Simulation summary

Crystal & Symmetry & Case & Method & Remark & net spin moment [μ_B/atom] & expt. \\
\hline
tetragonal HfMnRh$_{2}$ & P4/mmm, #123 & - & DFT (r2SCAN) & - & 0.0 & - \\
rhombohedral TaZn & R$\bar{3}$m, #166 & - & DFT (r2SCAN) & - & 0.0 & - \\
rhombohedral In$_{2}$O$_{6}$RuSr & R3, #146 & - & DFT (r2SCAN) & the magnetic order is undecided & 0.2 & - \\
NiTeF2 & R-3m & - & r2SCAN+U+rVV10 & - & 0.5 & - \\
orthorhombic CoCu$_{3}$Ni & Fmm2, #42 & Fmm2 ordering & DFT-PBEsol & - & 0.4 & - \\
C15 NbCr2 & Fd-3m & - & rev-vdW-DF2 & - & 0.0 & - \\
rhombohedral CdNPPu & R$\bar{3}$m, #166 & - & DFT (r2SCAN) & - & 0.0 & - \\
rhombohedral nickel stannate & R$\bar{3}$, #148 & - & rev-vdW-DF2+U & - & 0.4 & - \\
orthorhombic CoCu$_{2}$La$_{2}$ & Cmcm, #63 & - & DFT-PBEsol & - & 0.0 & - \\
VFeRuGe & F-43m & - & DFT (r2SCAN) & - & 0.0 & - \\
tetragonal CeCoNSi & P4/nmm, #129 & - & DFT (r2SCAN) & - & 0.0 & - \\
orthorhombic AsCaMn$_{2}$N & Cmcm, #63 & - & mBEEF & not the ground state & 0.7 & - \\
tetragonal Fe$_{2}$MnNi$_{4}$Pt & P4/mmm, #123 & - & mBEEF & - & 1.6 & - \\
hexagonal CuNiP & P$\bar{6}$2m, #189 & - & DFT (r2SCAN) & - & 0.0 & - \\
monoclinic Ce$_{2}$LaNa$_{3}$Se$_{6}$ & C2/m, #12 & - & r2SCAN+rVV10 & - & 0.0 & - \\
monoclinic AcCoO$_{4}$Rb & P2$_{1}$/m, #11 & - & r2SCAN+U & - & 0.0 & - \\
monoclinic Al$_{3}$Ga$_{2}$O$_{8}$ & C2/m, #12 & - & DFT (r2SCAN) & - & 0.1 & - \\
orthorhombic O$_{5}$PW & P2$_{1}$2$_{1}$2$_{1}$, #19 & - & r2SCAN+U & - & 0.1 & - \\
rhombohedral Mo$_{8}$Nb$_{14}$Pd$_{7}$S$_{32}$Se$_{8}$ & R3m, #160 & - & DFT (r2SCAN) & the magnetic order is undecided & 0.0 & - \\
tetragonal Al$_{2}$As$_{3}$In & P$\bar{4}$m2, #115 & - & r2SCANh & - & 0.0 & - \\
Heusler Co$_{2}$FeIn & Fm$\bar{3}$m, #225 & - & SCAN & - & 1.4 & - \\
cubic Co$_{4}$SnZr & F$\bar{4}$3m, #216 & - & hybrid DFT (HSE06) & - & 1.0 & - \\
L10 NiPt & P4/mmm, #123 & - & LDA (VWN) & - & 0.4 & NiPt (disordered, Fm-3m): saturation moment per atom 0.25 μB (disordered, vibrating sample magnetometer) \\
L12 MnNi$_{3}$ & Pm$\bar{3}$m, #221 & - & WC & - & 1.1 & saturation moment per atom 1.1 μB (Cu3Au type, 0 K, ordered) \\